When LaScAu2 (space group P4/mmm) is calculated with r2SCAN, the unscreened Drude plasma energy is 4.89 eV, the minimum Drude plasma frequency over polarization directions is 3.43 eV, the lowest plasmon energy is 11.57 eV, the plasmonic FOM (−Re ε/Im ε) at 633 nm is 0.16, the solar absorptivity of the opaque material is 39 % and the daylight transmission at 10 nm thickness is 31 %.